DFT results

Within DFT (r2SCAN), YPd (space group Pnma) is found to have a principal component of the electric field gradient at the yttrium site of 4.58 ×10²¹ V/m², a quadrupole asymmetry parameter for yttrium of 0.61, a principal component of the electric field gradient at the palladium site of -7.41 ×10²¹ V/m², a quadrupole asymmetry parameter for palladium of 0.30, a size of the Pd NMR quadrupolar coupling CQ of 118 MHz and a frequency of the uppermost Pd NQR line of 34.9 MHz. Within r²SCAN+U+rVV10, CsCrVCl6 (space group P312) is found to have a principal component of the electric field gradient at the cesium site of -9.45 ×10²¹ V/m², a quadrupole asymmetry parameter for cesium of 0.00, a size of the Cs NMR quadrupolar coupling CQ of 0.784 MHz, a frequency of the uppermost Cs NQR line of 0.168 MHz, a principal component of the electric field gradient at the chromium site of 0.35 ×10²¹ V/m² and a quadrupole asymmetry parameter for chromium of 0.00. Within DFT (r2SCAN), YHfZn₄ (space group Pmmm) is found to have a principal component of the electric field gradient at the yttrium site of -2.31 ×10²¹ V/m², a quadrupole asymmetry parameter for yttrium of 0.02, a principal component of the electric field gradient at the hafnium site of -24.7 ×10²¹ V/m², a quadrupole asymmetry parameter for hafnium of 0.05, a size of the Hf NMR quadrupolar coupling CQ of 2010 MHz and a frequency of the uppermost Hf NQR line of 431 MHz. RbInP2Se7 (space group C2) was studied in r²SCAN+rVV10, where its principal component of the electric field gradient at the rubidium site equals 3.13 ×10²¹ V/m², its quadrupole asymmetry parameter for rubidium equals 0.99, its size of the Rb NMR quadrupolar coupling CQ equals 10.1 MHz, its frequency of the uppermost Rb NQR line equals 5.82 MHz, its principal component of the electric field gradient at the indium site equals -2.48 ×10²¹ V/m² and its quadrupole asymmetry parameter for indium equals 0.36. Hf₄MnRu₃ (space group Pmmm) was studied in DFT (r2SCAN), where its principal component of the electric field gradient at the manganese site equals -1.81 ×10²¹ V/m², its quadrupole asymmetry parameter for manganese equals 0.28, its size of the Mn NMR quadrupolar coupling CQ equals 14.5 MHz and its frequency of the uppermost Mn NQR line equals 4.28 MHz. BaLa₂TiO₅ (space group Immm) was studied in r²SCAN+U, where its principal component of the electric field gradient at the barium site equals 12.0 ×10²¹ V/m², its quadrupole asymmetry parameter for barium equals 0.03, its size of the Ba NMR quadrupolar coupling CQ equals 68.3 MHz, its frequency of the uppermost Ba NQR line equals 34.2 MHz, its principal component of the electric field gradient at the lanthanum site equals -15.4 ×10²¹ V/m² and its quadrupole asymmetry parameter for lanthanum equals 0.24. NaAgSrI₄ (space group Imma) was studied in r²SCAN+rVV10, where its principal component of the electric field gradient at the sodium site equals 0.23 ×10²¹ V/m², its quadrupole asymmetry parameter for sodium equals 0.43, its size of the Na NMR quadrupolar coupling CQ equals 0.590 MHz, its frequency of the uppermost Na NQR line equals 0.304 MHz, its principal component of the electric field gradient at the silver site equals -4.02 ×10²¹ V/m² and its quadrupole asymmetry parameter for silver equals 0.44. Within DFT (r2SCAN), Mg₂Ni₃IrSi₄ (space group P-4m2) is found to have a principal component of the electric field gradient at the magnesium site of 0.65 ×10²¹ V/m², a quadrupole asymmetry parameter for magnesium of 0.13, a size of the Mg NMR quadrupolar coupling CQ of 3.12 MHz and a frequency of the uppermost Mg NQR line of 0.932 MHz.